At the HISS level, InGa4AlP6 (space group P3m1) shows a unit-cell volume (12 atoms) of 250.6 Å³.